Simulation summary

NaLiTa₂N₄ (space group R3̄m) by r2SCAN -> electronic dielectric permittivity εel (r2SCAN meta-GGA) 8.10
ordered CsBr₀.₅Cl₂.₅ (space group R3̄m) by r2SCAN -> electronic dielectric permittivity εel (r2SCAN meta-GGA) 3.31
SrGa₂AsH₂ (space group Cm) by r2SCAN -> electronic dielectric permittivity εel (r2SCAN meta-GGA) 9.85
La₂NBr₂F (space group Ibam) by r2SCAN -> electronic dielectric permittivity εel (r2SCAN meta-GGA) 4.55